Formula, Symmetry, expt., Functional, Remark, Compression modulus [GPa]
PdCrGeO6, P42nm, -, r2SCAN, -, 249
SrMn2SiGe, Cmcm, -, PBEsol, doubtful: it relaxed to a cell whose proportions differ from the given one's by over 8%, 79
LaSeCl, "F4̄3m, cubic", -, vdW-DF-C09, -, 63
In₂Au₂TeSe₃, "C2, monoclinic", -, PBEsol, -, 26
Zr2AuGa3, Cm, -, r2SCAN, -, 130
WV₃Te₇Se, "R3m, rhombohedral", -, r2SCAN+rVV10, -, 38
NiMg₆CaO₈, "P4/mmm, tetragonal", -, r2SCAN+U, -, 159
LaAsO₃, "P2₁/c, monoclinic", -, r2SCAN, -, 82
Fe2P3O10Cl, Pc, -, r2SCAN, -, 39
Y₄Se₃S, "Cmmm, orthorhombic", -, r2SCAN, -, 85
Ag2ZnO2, Ibam, -, SevenNet-0 (machine-learned potential), -, 28
Sc4Ag2HgAl, R-3m, -, r2SCAN, -, 87
Ta₃B₂, "P4/mbm, tetragonal", -, r2SCAN, -, 272
Ag₂SrTe₂, "I4/mmm, tetragonal", -, rev-vdW-DF2, -, 46
SnPd₂Te, "P6̄m2, hexagonal", -, r2SCAN, -, 107
MoPd₂O₆, "P4₂/mnm, tetragonal", -, r2SCAN, -, 201
potassium orthostannate (K₄SnO₄), "P1̄, triclinic", -, r2SCAN, -, 38
AgPrAs₂, "Pnma, orthorhombic", -, r2SCAN, -, 80
Ta₂KRb₃Cs₂O₈, "R3, rhombohedral", -, r2SCAN, -, 23
Sr8AuGa2, C2/m, -, r2SCAN, -, 20
Nb3GaC, Cmcm, -, r2SCAN, -, 209
Ca3PdP2, Pnma, -, r2SCAN, -, 58
MnNbHf, "Imma, orthorhombic", -, r2SCAN, -, 122
Cu₃CaGe₄O₁₂, "Im3̄, cubic", -, r2SCAN, -, 235
Ga₂PtTi, "P4/mmm, tetragonal", -, r2SCAN, -, 158
Mg₃Cd₄S₆Se, "R3m, rhombohedral", -, PET-OMat-S+D3(BJ) (machine-learned potential), -, 57
α-rubidium azide, -, bulk modulus = 24 GPa, r2SCAN, -, 21
Pd₂Ba, "P6/mmm, hexagonal", -, PET-OMat-S (machine-learned potential), -, 53
GaZn₂RuSr, "P4/mmm, tetragonal", -, r2SCAN, -, 77
Ag₂MgSrSi₂, "P3̄m1, trigonal", -, HSE06, -, 64
PtY₆P₂S₃, "C2/m, monoclinic", -, r2SCAN, -, 87
HfZrIr4Zn2, P4/mmm, -, r2SCAN, -, 225